1. Ca2MnPd3As4 (P-4m2): r²SCAN magnetic moment 0.0 μB per atom
2. LiNi₄Sb₁₂ (No. 204): r²SCAN magnetic moment 0.0 μB per atom
3. LiBa₄CeCd₄P₇ (No. 160): r²SCAN magnetic moment 0.0 μB per atom
4. Ni₂InF₈ (No. 12): r²SCAN (remark: not the ground state) magnetic moment 0.5 μB per atom
5. TaW₂B₄ (No. 71): r²SCAN+rVV10 magnetic moment 0.0 μB per atom
6. K₃Cu₂HP₄O₁₄ (No. 2): r²SCAN magnetic moment 0.0 μB per atom
7. Sc₂(SO₄)₂(SeO₄) (No. 7): r²SCAN+rVV10 magnetic moment 0.0 μB per atom
8. Mn₂ZrGe₄O₁₂ (No. 125): r²SCAN+U magnetic moment 0.0 μB per atom
9. Ge₂As₂Te₅ (No. 164): vdW-DF-cx magnetic moment 0.0 μB per atom
10. YPuS₃ (No. 62): r²SCAN magnetic moment 1.0 μB per atom
11. τ-MnAl, under uniaxial strain of +1% in the [100] direction: r²SCAN+rVV10 magnetic moment 1.3 μB per atom
12. MnFeNi4Si2 (P4/mmm): PBEsol magnetic moment 0.8 μB per atom